Compound; Symmetry; Method; Remark; Result
MgZn2PBr3; Pm; r2SCAN meta-GGA; -; "density 3.714 g/cm³; mean distance to the nearest neighbour 2.417 Å; lattice constant a 6.766 Å; lattice constant b 4.054 Å; lattice constant c 6.941 Å; β of the conventional cell 90.15 °"
Hg(IO3)2; Pca2_1; r2SCAN+rVV10; -; "density 6.70 g/cm³; energy above competing phases -77 meV/atom; cohesive energy 2.71 eV/atom"
In3Se4; I-42m; r2SCAN+rVV10; -; "density 5.13 g/cm³; energy above competing phases 103 meV/atom; cohesive energy 3.24 eV/atom; states at Fermi level 0.31 per eV per atom"
AgV(SO4)2; C2/m; r2SCAN+U; -; density 3.78 g/cm³
Sc4Ti9C11; C2/m; r2SCAN meta-GGA; -; "density 4.35 g/cm³; energy above competing phases 26 meV/atom; cohesive energy 6.77 eV/atom; states at Fermi level 0.28 per eV per atom"
amorphous La39Hf33Zr28 oxide; -; r2SCAN+rVV10; a learned potential made the glass; density 7.09 g/cm³
Hg2Cd2TeSe3; C2; r2SCAN+rVV10; -; "density 6.83 g/cm³; energy above competing phases 35 meV/atom; cohesive energy 2.28 eV/atom"
ZnV3O7; Pnma; r2SCAN+U; -; "density 4.09 g/cm³; energy above competing phases 40 meV/atom"
Cs2LaInI6; P4/mmm; r2SCAN meta-GGA; -; "density 3.914 g/cm³; mean distance to the nearest neighbour 3.344 Å; lattice constant a 6.436 Å; lattice constant c 13.12 Å; mean distance from the La site to its 6 nearest neighbours 3.179 Å"
MgTiSiO5; Cc; r2SCAN meta-GGA; -; density 3.37 g/cm³
tantalum bismuth titanium oxide glass (Bi/(Ta+Bi+Ti) = 0.35, Ti/(Ta+Bi+Ti) = 0.1); -; r2SCAN+rVV10; a learned potential made the glass; "density 7.752 g/cm³; Young's modulus 74.386 GPa; mean coordination of the cations 5.741; mean bond length 2.093 Å; formation energy -2.599 eV/atom"
MnCuZnGa; Pmmm; r2SCAN meta-GGA; -; "density 7.85 g/cm³; energy above competing phases 32 meV/atom; cohesive energy 3.00 eV/atom; states at Fermi level 0.26 per eV per atom"
Ge–Si–Te–Se glass (46 at.% Ge, 15 at.% Si, 5 at.% Te and 34 at.% Se); -; r2SCAN+rVV10; a learned potential made the glass; density 4.48 g/cm³
Tc2Fe3Ga3; Immm; r2SCAN meta-GGA; -; "density 8.94 g/cm³; energy above competing phases 164 meV/atom; cohesive energy 4.40 eV/atom; states at Fermi level 0.71 per eV per atom"
Ge–As–Se glass (25 at.% Ge, 14 at.% As and 61 at.% Se); -; r2SCAN+rVV10; a learned potential made the glass; density 4.27 g/cm³
Ni9CuAg2; C2/m; r2SCAN meta-GGA; -; "density 9.500 g/cm³; mean distance to the nearest neighbour 2.461 Å; lattice constant a 4.428 Å; lattice constant b 7.668 Å; lattice constant c 8.445 Å; β of the conventional cell 100.1 °"